First-principles data

Q: What does DFT (r2SCAN) give for UCo3 [R-3m, no. 166]?
A: The total spin mag. moment incl. SO coupling is 1.54 μB per formula unit.

Q: What does DFT (r2SCAN) give for Ca4PtGa [C2/c, no. 15]?
A: The total spin mag. moment incl. SO coupling is 0.23 μB per formula unit.

Q: What does r2SCAN+rVV10 give for Y3Sc3RuBi2 [P-62m, no. 189]?
A: The total spin mag. moment incl. SO coupling is 0.57 μB per formula unit.

Task: estimate the r2SCAN+rVV10 result for CsYb3Se4 [P63/mmc, no. 194].
Answer: total spin mag. moment incl. SO coupling 0.42 μB per formula unit

Task: estimate the DFT (r2SCAN) result for ZrTa3Ru4 [Pmmm, no. 47].
Answer: total spin mag. moment incl. SO coupling 1.22 μB per formula unit

Q: What does r2SCAN+rVV10 give for V3InSb5 [P6/mmm, no. 191]?
A: The total spin mag. moment incl. SO coupling is 0.50 μB per formula unit.

Q: What does DFT (r2SCAN) give for Zr4C2Bi [R-3m]?
A: The total spin mag. moment incl. SO coupling is 0.42 μB per formula unit.

Q: What does DFT (r2SCAN) give for Ni2Ta11Se8 [Pnnm, no. 58]?
A: The total spin mag. moment incl. SO coupling is 0.34 μB per formula unit.

Task: estimate the DFT (r2SCAN) result for La6Co13Sb [I4/mcm, no. 140].
Answer: total spin mag. moment incl. SO coupling 20.41 μB per formula unit

Task: estimate the DFT (r2SCAN) result for Y4Sn2N [I4/mmm, no. 139].
Answer: total spin mag. moment incl. SO coupling 0.79 μB per formula unit

Task: estimate the r2SCAN+rVV10 result for La3BiN [P63/mmc, no. 194].
Answer: total spin mag. moment incl. SO coupling 0.61 μB per formula unit

Task: estimate the DFT (r2SCAN) result for Y5IrIn4 [P4/mmm, no. 123].
Answer: total spin mag. moment incl. SO coupling 0.22 μB per formula unit

Task: estimate the DFT (r2SCAN) result for V12Ge3Sb [Pmmm, no. 47].
Answer: total spin mag. moment incl. SO coupling 0.60 μB per formula unit

Task: estimate the DFT (r2SCAN) result for Hf2Zr7Rh2 [C2/m, no. 12].
Answer: total spin mag. moment incl. SO coupling 0.11 μB per formula unit

Task: estimate the DFT (r2SCAN) result for Ca8IrBi2 [C2/m, no. 12].
Answer: total spin mag. moment incl. SO coupling 1.39 μB per formula unit

Task: estimate the DFT (r2SCAN) result for Rb2KThF8 [I-4m2, no. 119].
Answer: total spin mag. moment incl. SO coupling 0.99 μB per formula unit